Formula	Space group	Theory	Vibrational entropy (50 K) [J/(mol K)]	Vibrational entropy (100 K) [J/(mol K)]	Vibrational entropy (200 K) [J/(mol K)]	Vibrational entropy (298 K) [J/(mol K)]	Vibrational entropy (600 K) [J/(mol K)]	Vibrational entropy (1000 K) [J/(mol K)]	experiment
triclinic C16H20CaO12P2	P-1, triclinic	r²SCAN+rVV10	56	163	357	536	1005	1474	-
orthorhombic NaSCN	Pnma, orthorhombic	DFT-r2SCAN	12.8	38.4	79.2	108.4	166.4	212.8	standard entropy = 113 J/(mol K) (rhombic, 298 K)
orthorhombic Ba2VN3	Cmce, orthorhombic	DFT-r2SCAN	19.2	54.0	112.2	156.6	248.4	321.6	-
anticotunnite Li2S	-	DFT-r2SCAN	2.7	14.1	42.3	65.7	113.4	150.6	Li2S (Fm-3m): standard entropy = 61 J/(mol K) (298 K)
orthorhombic NbO(PO4)	Pna21, orthorhombic	DFT-r2SCAN	9.1	30.1	77.7	119.0	213.5	295.4	-
triclinic ZnFeP2O7	P-1, triclinic	r²SCAN+U	12	47	122	187	336	463	-
cubic Ba4Ga6O12S	I-43m, cubic	DFT-r2SCAN	74	202	426	596	945	1226	-
orthorhombic SnS	Pnma, orthorhombic	r²SCAN+rVV10	12.6	31.0	58.8	77.2	111.0	136.4	standard entropy = 77 J/(mol K) (B29, 298.15 K)